{"compound": "Gd2MgNi2", "space_group": "P4/mbm", "method": "r2SCAN meta-GGA", "unit-cell volume (Z = 2) [Å³]": 204.5}